crystal & symmetry & method & cell volume V [Å³] & number of formula units Z \\
\hline
Au6Pd2Sr7Ba & Fmm2 & PBEsol & 1814 & 4 \\